compound, system, theory, remark, result
substitutional S on the C site at the Mo(110)/4H-SiC(0001) interface, areal density 1.22 × 10¹⁴ cm⁻², r2SCAN, a lone dopant may differ; an idealized interface; this method failed its lab check on Si and Ge, "ΔE(X_C, 4H-SiC bulk) vs. main interface site 3.93 eV; ΔE(X_C, layer 6 of 4H-SiC), referenced to the main interface site 2.98 eV; substitutional site energy on the C site in the fourth atomic layer of 4H-SiC, relative to the main interface site 1.86 eV; energy change on moving the impurity from the main interface site to a substitutional C site in the second atomic plane of 4H-SiC 0.00 eV"
substitutional B on Ge or Si sites at the Si0.5Ge0.5/Si(001) interface, areal density 1.69 × 10¹⁴ cm⁻², r2SCAN, the alloy is an ordered stand-in, "energy at the Si site in the second atomic layer of Si0.5Ge0.5 relative to the main interface site 0.01 eV; dopant energy on the Ge sublattice deep inside Si0.5Ge0.5, relative to the primary interface site -0.04 eV; dopant energy on the Si sublattice deep inside Si0.5Ge0.5, relative to the primary interface site -0.05 eV"
C in place of Si at the interface of C49-TiSi2(010) on Si(001), 1.69×10¹⁴ per cm², r2SCAN, another sort of site lies lower; the contact is strongly strained; a lone dopant may differ; an idealized interface; this method failed its lab check, "energy difference between the substitutional Si site in the first atomic layer of C49-TiSi2 and the main interface site (former minus latter) 0.00 eV; −E_seg for a dopant on the Si site in bulk C49-TiSi2, with E_seg = E(main interface site) − E(bulk) 0.68 eV"
As_Si substitutional impurity at the NiSi(010)∥Si(001) interface, areal density 1.69 × 10¹⁴ cm⁻², r2SCAN, a nearly equal site gives another shift; an idealized interface; this method failed its lab check, "relative energy when substituting for Si in the bulk-like region of Si (main interface site = 0) 0.59 eV; energy change on moving the dopant from the main interface site to the Si lattice site in the seventh atomic layer on the Si side 0.50 eV; substitutional impurity energy in the third atomic plane of silicon, referenced to the principal interface site 0.16 eV; dopant energy on the Si lattice site in the second Si atomic layer from the interface, relative to the primary interface site 0.04 eV; energy with respect to the main interfacial site when replacing Si in the first atomic layer of silicon 0.00 eV; impurity energy on the Si sublattice in the first atomic plane of NiSi, referenced to the principal interfacial site 0.13 eV"
"S_Si substitutional defect at the Si(111)-SiO2 interface, abrupt-interface model", areal density 1.95 × 10¹⁴ cm⁻², HSE06, another sort of site lies lower; energies inside the oxide are probably several eV too high; a lone dopant may differ; an idealized interface; this method failed its lab check, "relative energy when substituting for Si in the bulk-like region of Si (main interface site = 0) 0.62 eV; dopant energy on the Si lattice site in the second Si atomic layer from the interface, relative to the primary interface site 0.00 eV; substitutional site energy on the O site at the interface, relative to the main interface site -1.69 eV; dopant energy on the Si sublattice deep inside SiO2, relative to the primary interface site 8.10 eV"